yellow-phase caesium lead triiodide | r²SCAN+rVV10 (remark: without LO-TO splitting) | highest-frequency Γ mode without LO–TO splitting: 119 1/cm
Ca(H2PO4)2·H2O [P-1], (-123) surface, ending in H over H (out of CaH4O5), O (out of HPO2), H2O (out of CaH4O5), O (out of PO2), PO (out of PO2), H, CaH2O4 (out of CaH4O5), HPO (out of HPO2), HPO2, CaH3O5 (out of CaH4O5) and PO2, from the bulk band edges | HSE06 | surface EA: 0.48 eV
Ca3Ga2N4 [C2/m], at 600 K | r2SCAN | κL along a: 4.0 W/mK | κL along b: 5.7 W/mK | phonon thermal conductivity parallel to c: 4.2 W/mK
intermetallic Sc3PtZn2 [P-3m1, No. 164] | r2SCAN (remark: metallic, and in good metals electrons carry most of the heat) | κe (Wiedemann–Franz, 300 K): 18 W/mK | Pugh ratio (K/G): 2.21 | speed of longitudinal sound waves: 4.84 km s⁻¹ | transverse speed of sound: 2.57 km s⁻¹ | mean sound speed: 2.87 km s⁻¹ | TD: 326 K | κL,min: 0.81 W/mK
KBe4As3 [P4/mmm] | PET-OMat-S (machine-learned potential) (remark: without LO-TO splitting) | highest-frequency Γ mode without LO–TO splitting: 534 1/cm
La3Cu3Bi4 [I-43d], O on Bi's site | r²SCAN+rVV10 with HSE06 band edges | (0/+1) CTL above the VBM: 0.08 eV | (0/+1) CTL below the CBM: 0.46 eV
C2H6N8O5 [P-1, No. 2] | r²SCAN+rVV10 | average Bader charge of C: 0.45 e | average Bader charge of H: 0.44 e | average Bader charge of O: -0.60 e | average Bader charge of N: -0.07 e
In2HfO5 [Cmcm] | PBEsol | bulk modulus K: 158 GPa
Ag2ZnGeTe4 [I-4, No. 82] | r²SCAN+rVV10 | mean vibrational wavenumber of the Ag sublattice: 81 1/cm | mean vibrational wavenumber of the Zn sublattice: 137 1/cm | mean vibrational wavenumber of the Ge sublattice: 177 1/cm | mean vibrational wavenumber of the Te sublattice: 111 1/cm
barium palladium fluoride (BaPd2F11) [I4/mcm, No. 140] | r2SCAN | theoretical VBM–CBM gap: 0.00 eV
lanthanum cobalt carbide (LaCo2C2) [P4/mbm, No. 127] | r2SCAN | ρ: 6.24 g cm⁻³ | E_coh per atom: 5.77 eV/atom | DOS(EF): 0.383 per eV per atom
potassium scandium chloride (K3ScCl6) [R-3, No. 148], +0.8% uniaxial strain along [0001] | r2SCAN | lowest zone-center optical phonon frequency (negative if imaginary): 55.43 1/cm
AgPd(SO4)2 [C2/m, No. 12], (100) face, O-terminated, with O and S beneath, from the bulk band edges | HSE06 | surface ionization potential (IP): 8.73 eV
intermetallic Co2NbIn [Fm-3m, No. 225] | r2SCAN | CIE 1976 lightness: 83 | colour parameter a*: 1 | CIE b*: 0.00 | CIELAB chroma C*: 1
Ba3Ga2GeSi [Imm2, No. 44] | r2SCAN | elastic constant C11: 88.3 GPa | elastic constant C12: 15.1 GPa | elastic constant C13: 17.3 GPa | elastic constant C22: 72.7 GPa | elastic constant C23: 23.8 GPa | elastic constant C33: 62.9 GPa
intermetallic Nb2Cr3 [I4/mmm, No. 139] | PBEsol | cell volume per atom: 13.7 Å^3/atom